Simulation summary

Sr2MgPt2Al in Ibam, no. 72; r²SCAN; second-order elastic constant C44: 28.0 GPa; second-order elastic constant C55: 29.5 GPa; second-order elastic constant C66: 29.6 GPa